Simulation summary

When BaInBi2 in P4/mmm is calculated with r2SCAN+rVV10 (remark: metallic, and in good metals electrons carry most of the heat), the bulk over shear modulus is 1.88, the longitudinal sound speed is 2.81 km/s, the transverse sound speed is 1.57 km/s, the mean sound speed is 1.74 km/s, the Debye temperature is 163 K and the minimum lattice thermal conductivity is 0.32 W/(m K).
When C5H5AgO4 in C2/c is calculated with r2SCAN+rVV10, the bulk over shear modulus is 2.43, the longitudinal sound speed is 2.77 km/s, the transverse sound speed is 1.43 km/s, the mean sound speed is 1.60 km/s, the Debye temperature is 221 K and the minimum lattice thermal conductivity is 0.68 W/(m K).